Calculated properties

crystal; symmetry; method; result
Nb3SiB; Cmcm; r²SCAN; "elastic constant (C11) 338 GPa; elastic constant (C12) 174 GPa; elastic constant (C13) 110 GPa; elastic constant (C22) 271 GPa; elastic constant (C23) 146 GPa; elastic constant (C33) 410 GPa"
Y2GeO5; P21/c; r²SCAN; static permittivity 11.9